First-principles data

compound; symmetry; functional; remark; result; experiment
L10 MnPd; P4/mmm; the RPA on formation and cohesion (on r2SCAN's orbitals); from α-Mn; ACFDT-RPA formation energy -0.584 eV atom⁻¹; -
YZrNi2Si2; P21/m; the RPA on formation and cohesion (on r2SCAN's orbitals); from hcp Zr; ACFDT-RPA formation energy -0.82 eV atom⁻¹; -
YAP (YAlO3); -; the RPA on formation and cohesion (on r2SCAN's orbitals); -; "ACFDT-RPA formation energy -3.71 eV atom⁻¹; E_coh (RPA) 6.68 eV atom⁻¹"; formation enthalpy -1813.4 kJ/mol (perovskite, 298 K)
CaLaGe2; Amm2; the RPA on formation and cohesion (on r2SCAN's orbitals); -; ACFDT-RPA formation energy -0.74 eV atom⁻¹; -